Calculated properties

Calculations on a two-dimensional crystal of Al1 P1 S4 in #12 (1 layer) with r²SCAN+D4 (remark: doubtful: it includes the strain energy of another functional's geometry) yield a formation enthalpy of -0.7 eV/atom.
With DFT (r2SCAN), we obtain for Ag1 O3 Pt1 in #148 a formation enthalpy of -0.4 eV/atom.
With rev-vdW-DF2, we obtain for Au1 Cl1 S1 in #2 a formation enthalpy of -0.2 eV/atom.
Calculations on Nb1 Pt4 Rh1 in #12 with DFT (r2SCAN) yield a formation enthalpy of -0.5 eV/atom.
With DFT (r2SCAN), we obtain for SrPb(SeO4)2 in I-4 a formation enthalpy of -1.4 eV/atom.
When B2S3 (P21/c) is measured, the formation enthalpy is -60.3 kcal/mol (298.15 K, crystalline). With revPBE, we obtain for B2S3-I (remark: it relaxed far from the starting structure) a formation enthalpy of -0.4 eV/atom.
Calculations on In1 Pd4 Y1 in #216 with DFT (r2SCAN) yield a formation enthalpy of -0.7 eV/atom.
With DFT (r2SCAN), we obtain for Al1 Ca2 Nb1 O6 in #14 a formation enthalpy of -3.3 eV/atom.
With DFT (PBEsol), we obtain for InAl6P7 in R3m a formation enthalpy of -0.5 eV/atom.
Calculations on Sr6Ni5O15 in R32 with r²SCAN+U yield a formation enthalpy of -2.0 eV/atom.
With PBE+D3, we obtain for Ba1 Ga2 O8 Si2 in #15 a formation enthalpy of -2.6 eV/atom.
Calculations on In1 Se2 Tl1 in #166 with r²SCAN+rVV10 yield a formation enthalpy of -0.6 eV/atom.
Calculations on Al3 Co2 Fe7 in #8 with DFT (PBEsol) yield a formation enthalpy of -0.2 eV/atom.
With r²SCAN+D3(BJ), we obtain for NbS3-I a formation enthalpy of -1.0 eV/atom.
With r²SCAN+rVV10, we obtain for Ag3 Cl6 I2 Sb1 in #12 a formation enthalpy of -0.7 eV/atom.
With DFT (r2SCAN), we obtain for Ta5Ge in I-4 a formation enthalpy of -0.1 eV/atom.